Calculated properties

| formula | space group | theory | result |
|---|---|---|---|
| UCoP2 | P4/nmm | r2SCAN meta-GGA | states at the Fermi level per eV per atom of its element (U 6d) 0.17; states at the Fermi level per eV per atom of its element (U 5f) 1.64; states at the Fermi level per eV per atom of its element (Co 3d) 0.29; states at the Fermi level per eV per atom of its element (P 3p) 0.11 |
| HfZr2Si2 | P4/mbm | r2SCAN meta-GGA | states at the Fermi level per eV per atom of its element (Hf 5d) 1.18; states at the Fermi level per eV per atom of its element (Zr 4d) 0.91; states at the Fermi level per eV per atom of its element (Si 3p) 0.11 |